{"compound": "Mn5AgF12", "space_group": "Cmmm", "method": "PBE+U", "cell volume (Z = 2) [Å³]": 502.6}
{"compound": "Sn3SSe5", "space_group": "P3m1, #156", "method": "r²SCAN+D3(BJ)", "cell volume [Å³]": 231.6, "number of atoms in the cell": 9}
{"compound": "PtTe2 (platinum ditelluride)", "space_group": "Pa-3, #205", "method": "SOGGA", "cell volume [Å³]": 281.4, "number of atoms in the cell": 12, "volume per atom [Å³]": 23.45}
{"compound": "CuAu-I AlInAs2", "method": "HSE06 hybrid DFT", "cell volume [Å³]": 102.0, "number of formula units Z": 1}
{"compound": "BiCo2MgO6", "space_group": "R3, #146", "method": "DFT (PBEsol)", "cell volume (hexagonal axes) [Å³]": 300.7, "number of atoms in the cell": 30}
{"compound": "SnZnMg", "space_group": "P63/mmc, #194", "method": "r2SCAN meta-GGA", "cell volume [Å³]": 122.7, "number of atoms in the cell": 6, "volume per atom [Å³]": 20.44}
{"compound": "NaAu5", "space_group": "P6/mmm", "method": "DFT (PBE)", "cell volume [Å³]": 126.5, "number of formula units Z": 1, "volume per atom [Å³]": 21.09}
{"compound": "MgCd3HgSeTe4", "space_group": "Cm", "method": "HSE06 hybrid DFT", "cell volume [Å³]": 674.6, "number of atoms in the cell": 20, "volume per atom [Å³]": 33.73}
{"compound": "GaIr2Zr", "space_group": "P4/mmm, #123", "method": "MACE-MPA-0 (machine-learned potential)", "cell volume [Å³]": 63.71, "number of formula units Z": 1}
{"compound": "SnSeN2S", "space_group": "I-4m2, #119", "method": "DFT (PBEsol)", "cell volume (Z = 2) [Å³]": 154.1}
{"compound": "AuAgLi3F5", "space_group": "Imm2, #44", "method": "DFT (PBEsol)", "cell volume (20 atoms) [Å³]": 206.8}
{"compound": "PdYSb", "space_group": "Pnma, #62", "method": "r²SCAN+rVV10", "cell volume [Å³]": 262.0, "number of formula units Z": 4}
{"compound": "fluorite-type cobalt disilicide", "space_group": "Fm-3m, #225", "method": "PET-OMat-S (machine-learned potential)", "cell volume (Z = 4) [Å³]": 153.7}
{"compound": "TaSe2 (tantalum(IV) selenide)", "space_group": "R-3m, #166", "method": "r²SCAN+rVV10", "cell volume (hexagonal axes) [Å³]": 401.2, "number of atoms in the cell": 18}
{"compound": "Y2Se2Te", "space_group": "Immm, #71", "method": "HSE12", "cell volume [Å³]": 321.2, "number of formula units Z": 2}
{"compound": "Fe2NaRbO4", "space_group": "P21, #4", "method": "r2SCAN meta-GGA", "cell volume [Å³]": 240.8, "number of formula units Z": 2}
{"compound": "Cr3Fe5Bi8O24", "space_group": "P1, #1", "method": "r²SCAN+U", "cell volume (Z = 1) [Å³]": 486.8}
{"compound": "Al2ZnTi", "space_group": "I4/mmm, #139", "method": "DFT (PBEsol)", "cell volume [Å³]": 124.0, "number of formula units Z": 2}
{"compound": "zinc blende SiGe", "space_group": "F-43m, #216", "method": "PET-MAD-S 1.6 (machine-learned potential)", "cell volume [Å³]": 171.3, "number of formula units Z": 4, "volume per atom [Å³]": 21.41}
{"compound": "SnSi7C8", "space_group": "Pm, #6", "method": "GFN1-xTB (tight binding)", "cell volume [Å³]": 184.0, "number of formula units Z": 1}
{"compound": "wurtzite magnesium monoxide", "method": "rigid-ion Morse (force field)", "cell volume (4 atoms) [Å³]": 48.24}
{"compound": "In3ZnBa", "space_group": "I-4m2, #119", "method": "HISS", "cell volume [Å³]": 278.2, "number of formula units Z": 2, "volume per atom [Å³]": 27.82}
{"compound": "TiAg4TeS3", "space_group": "Cm, #8", "method": "DFT (PBEsol)", "cell volume (18 atoms) [Å³]": 406.8}
{"compound": "SrRbSb", "space_group": "P4/nmm, #129", "method": "r2SCAN meta-GGA", "cell volume (6 atoms) [Å³]": 276.4}
{"compound": "ZnCuNiRh", "space_group": "F-43m, #216", "method": "r2SCAN meta-GGA", "cell volume (Z = 4) [Å³]": 195.4}
{"compound": "GaRh2Zn", "space_group": "Fm-3m, #225", "method": "MS2", "cell volume (16 atoms) [Å³]": 212.6}
{"compound": "Li4ZnS3", "space_group": "P3m1", "method": "r2SCAN meta-GGA", "cell volume (8 atoms) [Å³]": 134.6}
{"compound": "Tl2I2O3", "space_group": "C2/m, #12", "method": "r²SCAN+rVV10", "cell volume [Å³]": 663.3, "number of formula units Z": 4}
{"compound": "Ni (nickel)", "method": "DFT (PBE)", "cell volume [Å³]": 43.55, "number of atoms in the cell": 4, "volume per atom [Å³]": 10.89}
{"compound": "Ba6Ge25", "space_group": "P4132", "method": "r²SCAN0", "cell volume [Å³]": 3089, "number of formula units Z": 4}
{"compound": "Cd2MgS2Se", "space_group": "Cm, #8", "method": "DFT (PBEsol)", "cell volume (Z = 2) [Å³]": 302.0}
{"compound": "Si3GeSn2", "space_group": "Imm2, #44", "method": "PET-OMat-S (machine-learned potential)", "cell volume [Å³]": 309.0, "number of atoms in the cell": 12}